{"formula": "La4Zr3O12", "sg": "No. 1", "case": "Hf_La defect, 1a site (0.56, 0.09, 0.26), most favorable growth conditions for the defect", "xc": "r2SCAN with HSE06 band edges", "formation energy with Fermi level at valence band top (charge +1) [eV]": -3.81, "formation energy with Fermi level at valence band top (charge -1) [eV]": 5.67}
{"formula": "Mg2AuTaO6", "sg": "No. 11", "case": "(010) face", "xc": "DFT (r2SCAN)", "remark": "perhaps lowered by a distortion", "surface energy [J/m2]": 1.1}
{"formula": "Sc2ZrFe9", "sg": "No. 166", "xc": "DFT (r2SCAN)", "electrons per atom (filled shells, Sc 3d)": 2.0, "band centre from the Fermi level (filled shells, Sc 3d) [eV]": -1.56, "electrons per atom (filled shells, Zr 4d)": 3.1, "band centre from the Fermi level (filled shells, Zr 4d) [eV]": -2.26, "electrons per atom (filled shells, Fe 3d)": 6.8, "band centre from the Fermi level (filled shells, Fe 3d) [eV]": -2.27}
{"formula": "K2TlLaF8", "sg": "No. 10", "xc": "DFT (r2SCAN)", "energy above hull [meV/atom]": 47, "cohesive energy [eV/atom]": 4.41, "density [g/cm³]": 4.92, "formation energy with spin-orbit coupling [eV/atom]": -3.174}
{"formula": "NaTaOCl4", "sg": "No. 5", "case": "under biaxial strain of -2.4% in the (100) plane", "xc": "rVV10", "lowest optical phonon at the zone centre (negative if imaginary) [cm⁻¹]": 18.53}
{"formula": "Ag2ZnGeS2Se2", "sg": "No. 42", "xc": "hybrid DFT (HSE06)", "theoretical band gap [eV]": 1.1}
{"formula": "2D heterostructure PtSeTe/PdSe2", "xc": "r2SCAN+rVV10 with HSE06 band edges", "remark": "this method failed a lab check: barrier for holes", "hole barrier from the lower sheet into the upper [eV]": -1.029}
{"formula": "CsLiH2", "sg": "R3m", "xc": "hybrid DFT (HSE06)", "theoretical band gap [eV]": 3.3}
{"formula": "Sr6MgAg", "sg": "No. 139", "xc": "BLYP", "theoretical band gap [eV]": 0.0}
{"formula": "AgO2F6", "sg": "P-1", "case": "at 1 GPa", "xc": "rVV10", "largest spin moment on one atom [μB]": 0.309}
{"formula": "amorphous Zr80N20", "xc": "DFT (r2SCAN)", "remark": "a learned potential made the glass; this method failed its lab check", "total thermal conductivity at 300 K [W/(m K)]": 4.33, "electronic thermal conductivity at 300 K [W/(m K)]": 3.78, "vibrational thermal conductivity at 300 K [W/(m K)]": 0.55}
{"formula": "CaCoO3", "sg": "No. 2", "xc": "r2SCAN+U", "electron density of states mass [m_e]": 14, "effective density of conduction states at 300 K [per cm³]": 1.3e+21, "distance to the next conduction band of its spin [eV]": 0.00, "hole mass [m_e]": 5.2, "hole density of states mass [m_e]": 7.2, "effective density of valence states at 300 K [per cm³]": 4.8e+20}
{"formula": "SrNi2Ti2O7", "sg": "No. 42", "xc": "r2SCAN+U", "electron density of states mass [m_e]": 5.4, "effective density of conduction states at 300 K [per cm³]": 3.1e+20, "distance to the next conduction band of its spin [eV]": 0.00, "hole mass [m_e]": 3.2, "hole density of states mass [m_e]": 6.4, "effective density of valence states at 300 K [per cm³]": 4e+20}
{"formula": "LaPd5Sn2", "sg": "Immm", "xc": "DFT (r2SCAN)", "states at the Fermi level per eV per atom of its element (La 5d)": 0.38, "states at the Fermi level per eV per atom of its element (La 4f)": 0.044, "states at the Fermi level per eV per atom of its element (Pd 4d)": 0.30, "states at the Fermi level per eV per atom of its element (Sn 5s)": 0.071, "states at the Fermi level per eV per atom of its element (Sn 5p)": 0.67}
{"formula": "KBe2GaF8", "sg": "No. 12", "xc": "DFT (r2SCAN)", "distance to the next valence band [eV]": 0.00}
{"formula": "Sc6Zn5Si", "sg": "No. 65", "xc": "DFT (r2SCAN)", "elastic constant (C11) [GPa]": 171, "elastic constant (C12) [GPa]": 21.6, "elastic constant (C13) [GPa]": 68.8, "elastic constant (C22) [GPa]": 162, "elastic constant (C23) [GPa]": 65.6, "elastic constant (C33) [GPa]": 121}
{"formula": "amorphous SnTe (atomic ratio Sn:Te = 10:90)", "xc": "r2SCAN+rVV10", "remark": "a learned potential made the glass; this method failed its lab check; its conductivities tend to be low", "Allen-Feldman thermal conductivity (100 K) [W/(m K)]": 0.141, "Allen-Feldman thermal conductivity (150 K) [W/(m K)]": 0.145, "Allen-Feldman thermal conductivity (200 K) [W/(m K)]": 0.147, "Allen-Feldman thermal conductivity (250 K) [W/(m K)]": 0.148, "Allen-Feldman thermal conductivity (400 K) [W/(m K)]": 0.149, "Allen-Feldman thermal conductivity (500 K) [W/(m K)]": 0.149}
{"formula": "Ba5SrTe6", "sg": "C2/m", "case": "holes", "xc": "r2SCAN + SOC", "Seebeck coefficient at 600 K (doping 1e+18 per cm³) [μV/K]": 581, "Seebeck coefficient at 600 K (doping 1e+19 per cm³) [μV/K]": 384, "Seebeck coefficient at 600 K (doping 1e+20 per cm³) [μV/K]": 198, "Seebeck coefficient at 600 K (doping 1e+21 per cm³) [μV/K]": 78}
{"formula": "Ti3SbN", "sg": "No. 12", "xc": "DFT (r2SCAN)", "plasma frequency [eV]": 2.36, "rms Fermi velocity [×10⁵ m/s]": 2.42, "resistivity times mean free path [×10⁻¹⁶ Ω m²]": 23.0, "lowest plasma frequency [eV]": 2.18, "highest plasma frequency [eV]": 2.45, "resistivity times mean free path along best axis [×10⁻¹⁶ Ω m²]": 21.6}
{"formula": "Hf2PtNiGe2", "sg": "R3m", "xc": "CAM-B3LYP", "volume [Å³/atom]": 18}
{"formula": "KLaS2", "sg": "No. 166", "case": "Ba_K defect", "xc": "r2SCAN+rVV10 with HSE06 band edges", "transition level above valence band (+1/0) [eV]": 3.42, "transition level below conduction band (+1/0) [eV]": 0.07}
{"formula": "KVO3", "sg": "No. 57", "xc": "DFT (r2SCAN)", "shear modulus [GPa]": 12, "Young's modulus [GPa]": 31}
{"formula": "Ba3SnTeS4", "sg": "No. 63", "case": "K_Ba defect, 8f site at (0, 0.35, 0.02)", "xc": "hybrid DFT (HSE06)", "remark": "further charges may be stable", "transition level above valence band (0/-1) [eV]": 0.38, "transition level below conduction band (0/-1) [eV]": 2.38}
{"formula": "PtVO4", "sg": "No. 65", "case": "pair: Pt V", "xc": "a learned potential", "cost of the cheapest exchange of two atoms by a learned potential, in cells that it relaxed and DFT didn't [eV]": 0.16, "height of the lowest other order in the smallest cells, or in any if it lies clearly below the crystal, by a learned potential, in cells that it relaxed and DFT didn't [meV per atom]": -9}